1. Cu1 Nb5 [No. 65]: DFT (r2SCAN) conventional cell volume 206.0 Å³, number of formula units Z 2, volume per atom 17.16 Å³
2. Al1 As2 Ga1 [No. 156]: GFN1-xTB (tight binding) conventional cell volume 91.21 Å³, number of formula units Z 1